Calculated properties

When tetragonal ZnSn₂MgO₄ (P4mm, no. 99) is calculated with PBE+D3(BJ), the volume of the conventional unit cell is 116.9 Å³ and the number of formula units Z is 1.

When AlLuO3 (P-3m1) is calculated with DFT (PBE), the unit cell volume (Z = 2) is 109.2 Å³.

When tetragonal ordered PbS₀.₅Se₀.₅ (P4mm, no. 99) is calculated with DFT-LDA, the conventional cell volume (4 atoms) is 105.6 Å³.

We ran DFT-LDA on fcc technetium and found that its volume of the unit cell is 55.43 Å³, its number of atoms in the cell is 4 and its volume per atom is 13.86 Å³.